First-principles data

Formula & Space group & Theory & Result \\
\hline
Sr2InMoO6 & I4/mmm & r2SCAN+U & ΔE$_f$ -2.54 eV atom⁻¹ \\
Hf-Rh-Cu compound HfRhCu$_4$ & F-43m, no. 216 & r²SCAN & position of the reflectivity dip 410 nm; R$_{min}$ at the reflectivity dip 48 % \\